{"compound": "YNbN₂ (yttrium niobium nitride)", "space_group": "#194", "method": "r2SCAN", "unit-cell volume [Å³]": 97.36, "number of atoms in the cell": 8}
{"compound": "Co₂B₂O₅", "space_group": "#2", "method": "r2SCAN+U", "unit-cell volume (18 atoms) [Å³]": 175.3}
{"compound": "MnAuF₃ (manganese gold fluoride)", "space_group": "#1", "method": "r2SCAN+U", "unit-cell volume [Å³]": 1028, "number of atoms in the cell": 75, "volume per atom [Å³]": 13.71}
{"compound": "Pd-Zn compound Pd₃Zn₄", "space_group": "#148", "method": "r2SCAN", "unit-cell volume (hexagonal axes, 42 atoms) [Å³]": 587.6}
{"compound": "Al5P3Sb2", "space_group": "Imm2", "method": "r2SCAN", "unit-cell volume [Å³]": 474.6, "number of formula units Z": 2}
{"compound": "LaYV₂O₆ (lanthanum yttrium vanadium oxide)", "space_group": "#123", "method": "CHGNet 0.3.0 (machine-learned potential)", "remark": "not the ground state", "unit-cell volume (Z = 1) [Å³]": 120.8}
{"compound": "Ti₄C₃Sb", "space_group": "#166", "method": "PET-OMAD-S (machine-learned potential)", "unit-cell volume (hexagonal axes, Z = 3) [Å³]": 293.9}
{"compound": "K₃TaSeTe₃", "space_group": "#160", "method": "PET-OMat-S (machine-learned potential)", "unit-cell volume (hexagonal axes) [Å³]": 942.8, "number of formula units Z": 3}
{"compound": "Mo-Al compound MoAl₂", "space_group": "#191", "method": "r2SCAN", "unit-cell volume (3 atoms) [Å³]": 44.88}
{"compound": "NiAl2SiO6", "space_group": "R3", "method": "r2SCAN+U", "unit-cell volume (hexagonal axes, Z = 3) [Å³]": 256.5}
{"compound": "SnPbSeTe", "space_group": "#129", "method": "LDA", "unit-cell volume [Å³]": 236.1, "number of formula units Z": 2, "volume per atom [Å³]": 29.52}
{"compound": "ScSi₂ (scandium silicide)", "space_group": "#141", "method": "PBEsol", "unit-cell volume (Z = 4) [Å³]": 203.4, "volume per atom [Å³]": 16.95}